First-principles data

crystal, symmetry, functional, worst-axis ρ0λ [×10⁻¹⁶ Ω m²]
hexagonal UPd2Al3, P6/mmm, DFT (r2SCAN), 23.2